MnSO₄ (manganese sulfate) (Cmcm), (001)-oriented surface, outermost layer a half layer of Mn, subsurface O, from the bulk band edges
functional: r2SCAN+U
surface electron affinity: 1.04 eV

Cs₂SnCl₄Br₂ (100) (I4/mmm), 3.8 Å thick film
functional: N12
surface electron affinity: 3.85 eV

Cd₄Te₃S (010) (Pmm2), outermost layer CdTe, subsurface CdS, from the bulk band edges
functional: r2SCAN+rVV10
surface electron affinity: 4.65 eV

Aurivillius-phase strontium bismuth tantalate (100) (Cmc2₁), outermost layer a half layer of O, subsurface Bi, from the bulk band edges
functional: r2SCAN
surface electron affinity: 5.01 eV
expt.: SrBi2Ta2O9 (Cmc21): surface electron affinity = 3.4 eV (film, XPS)

LiClO₄·3H₂O (10-10) (P6₃mc), outermost layer a half layer of Li, subsurface 2 H, from the bulk band edges
functional: r2SCAN+rVV10
surface electron affinity: 1.53 eV

Cs2CrO4 (Pnma), (100) surface, ending in Cs over 2 O, O, Cr and O, from the bulk band edges
functional: r2SCAN
surface electron affinity: 2.72 eV

Cu2O(SO4) (C2/m), (10-1) surface, ending in O over O and Cu, from the bulk band edges
functional: r2SCAN
surface electron affinity: 6.07 eV

Mo₂S₂SeTe, freestanding sheet, under an in-plane biaxial strain of +0.8%
functional: PBEsol
remark: doubtful
electron affinity: 4.33 eV

SrAg₂SnSe₂S₂ (10-1) (C2), outermost layer SeS, subsurface Ag, from the bulk band edges
functional: HSE06
surface electron affinity: 4.41 eV

Cs2HgI4 (P21/m), (010) surface, ending in I over Cs2HgI2, from the bulk band edges
functional: r2SCAN+rVV10
surface electron affinity: 3.78 eV

MgLaNO (100) (Pca2₁), 14.2 Å thick film
functional: r2SCAN+D3(BJ)-ATM
surface electron affinity: 1.65 eV

Mg₂Sn₂AsP₃ (11-1) (C2), outermost layer MgSnP₂, subsurface MgSnAsP, from the bulk band edges
functional: r2SCAN+rVV10
surface electron affinity: 3.87 eV

Sr2CuGe2O7 (P-421m), (110) surface, ending in Sr over 2 O, from the bulk band edges
functional: HSE06
surface electron affinity: 2.30 eV

LiAlSi₂O₆ (001) (C2/c), 4.9 Å thick film
functional: r2SCAN
surface electron affinity: 3.02 eV

chalcopyrite copper gallium telluride (101) (I-42d), outermost layer Te, subsurface Ga, from the bulk band edges
functional: HSE06
surface electron affinity: 3.77 eV

Mn3Nb(PO4)4 (P1), (101) surface, ending in 2 O over O, from the bulk band edges
functional: HSE06
surface electron affinity: 6.01 eV

HfSeH₂ (R-3m), freestanding sheet, 2 ML
functional: r2SCAN+D3(BJ)
surface electron affinity: 4.72 eV

low-temperature monoclinic barium bismuthate (111) (P2₁/c), outermost layer 2 O, subsurface 2 O and O, from the bulk band edges
functional: r2SCAN
surface electron affinity: 4.46 eV

CaSnO₃ (calcium stannate) (Pnma), (100)-oriented surface, 11.4 Å thick film
functional: N12
surface electron affinity: 4.28 eV

MnTi₂O₄ (110) (I4₁/a), outermost layer a half layer of Mn, subsurface O, from the bulk band edges
functional: HSE06
surface electron affinity: 2.84 eV

SmMoO₄F (010) (P2₁/c), outermost layer O, subsurface O, from the bulk band edges
functional: r2SCAN
remark: 4f levels left out
surface electron affinity: 4.87 eV

RaCd₂P₂ (11-20) (P-3m1), 4.4 Å thick film
functional: r2SCAN
surface electron affinity: 2.63 eV

C₁₂H₂₂CaO₁₄ (calcium gluconate) (C2), (001)-oriented surface, outermost layer H, subsurface O, from the bulk band edges
functional: r2SCAN+rVV10
surface electron affinity: 0.86 eV

Nb₂PS₁₀ (010) (P2₁2₁2), outermost layer S, subsurface 4 S, from the bulk band edges
functional: r2SCAN+rVV10
surface electron affinity: 4.39 eV

CoSF (101) (P2/m), outermost layer F, subsurface S, from the bulk band edges
functional: HSE06
surface electron affinity: 5.20 eV

SrAl₄O₇ (strontium dialuminate) (Pmn2₁), (100)-oriented surface, outermost layer SrO, subsurface Al, from the bulk band edges
functional: HSE06
surface electron affinity: 1.60 eV

Co3(BO3)2 (Pnnm), (011) surface, ending in O over CoO, from the bulk band edges
functional: HSE06
surface electron affinity: 2.34 eV

wurtzite AlP (P63mc), (11-20) surface, ending in AlP over AlP, from the bulk band edges
functional: HSE06
surface electron affinity: 3.40 eV

KAgSe (P4/nmm), (100) surface, 4.4 Å film
functional: r2SCAN+D3(BJ)-ATM
surface electron affinity: 1.76 eV

Ba₂SrO₃ (10-11) (P-3m1), outermost layer a half layer of Ba, subsurface O and Sr, from the bulk band edges
functional: HSE06
surface electron affinity: -0.02 eV

LaInF₆ (210) (Fm-3m), outermost layer F, subsurface F and LaInF₂, from the bulk band edges
functional: HSE06
surface electron affinity: 2.38 eV

In2HfSe3 (P21/m), sheet, 2 layers
functional: LDA
surface electron affinity: 3.95 eV